Calculated properties

rubidium zinc phosphate [P2_1] was studied in r²SCAN shifted to the HSE06 gap, where its photon energy hν at the 1 per micron onset of direct absorption equals 6.67 eV, its computed onset energy in excess of the band gap E_g equals 0.96 eV, its photon energy hν at the 10 per micron onset of direct absorption equals 7.46 eV, its direct optical absorption coefficient α at λ = 589 nm equals 0.00 per μm and its theoretical maximum power conversion efficiency of a 0.5 μm thick solar cell from direct absorption equals 0.0 %.

ordered Na0.75Li0.25At [Cmmm] was studied in r²SCAN+rVV10 shifted to the HSE06 gap, where its photon energy hν at the 1 per micron onset of direct absorption equals 3.46 eV, its computed onset energy in excess of the band gap E_g equals 0.02 eV, its photon energy hν at the 10 per micron onset of direct absorption equals 4.46 eV, its direct optical absorption coefficient α at λ = 589 nm equals 0.00 per μm and its theoretical maximum power conversion efficiency of a 0.5 μm thick solar cell from direct absorption equals 1.4 %.

Within r²SCAN+rVV10 shifted to the HSE06 gap, C16H21AlClN [P-1] is found to have a photon energy hν at the 1 per micron onset of direct absorption of 5.25 eV, a computed onset energy in excess of the band gap E_g of 0.13 eV, a photon energy hν at the 10 per micron onset of direct absorption of 5.30 eV, a direct optical absorption coefficient α at λ = 589 nm of 0.00 per μm and a theoretical maximum power conversion efficiency of a 0.5 μm thick solar cell from direct absorption of 0.0 %.

Within r²SCAN+rVV10 shifted to the HSE06 gap, AgBF6Hg [P1] is found to have a photon energy hν at the 1 per micron onset of direct absorption of 4.26 eV, a computed onset energy in excess of the band gap E_g of 0.40 eV, a photon energy hν at the 10 per micron onset of direct absorption of 5.59 eV, a direct optical absorption coefficient α at λ = 589 nm of 0.00 per μm and a theoretical maximum power conversion efficiency of a 0.5 μm thick solar cell from direct absorption of 0.0 %.